Computed values

hexagonal Sc2WB6 [P63/mmc] by r²SCAN → net spin moment 0.00 μB per atom
tetragonal silver aluminum oxide (AgAlO2) [I-42d] by r²SCAN → net spin moment 0.00 μB per atom
monoclinic Mg2Zr3N5 [C2/m] by r²SCAN → net spin moment 0.00 μB per atom
rhombohedral Pu7AsBr12 [R-3] by r2SCAN+U → net spin moment 2.05 μB per atom
triclinic Hg8Zn3FeSe12 [P1] by r2SCAN+rVV10 → net spin moment 0.00 μB per atom
Fe5Co4Pd [P4/m], (101) surface, 10.4 Å film by PBEsol → net spin moment 2.16 μB per atom
monoclinic NaCr5Se8 [C2/m] by r²SCAN → net spin moment 1.07 μB per atom
orthorhombic CaMn5Al7 [Imm2] by r²SCAN → net spin moment 0.00 μB per atom
kesterite Ag2ZnSnTe4 by HSE06 → net spin moment 0.00 μB per atom
monoclinic Cu3Cr4Ti2Se12 [C2/c] by r²SCAN → net spin moment 0.55 μB per atom
Y4BiSe2 [Cmcm] by r²SCAN → net spin moment 0.00 μB per atom
chalcopyrite AIS [I-42d] by HSE06 → net spin moment 0.00 μB per atom
tetragonal MgCdZn2S4 [I-4] by r²SCAN → net spin moment 0.00 μB per atom
chalcopyrite CuInSe2 [I-42d] by HSE06 → net spin moment 0.00 μB per atom
cubic K2HfRuO6 [Fm-3m] by r²SCAN (remark: doubtful: the cells may be in different spin or electronic states, so their differences needn't come from the stated change) → net spin moment 0.20 μB per atom
Zr5TcZn4 [P4/mmm] by r²SCAN → net spin moment 0.00 μB per atom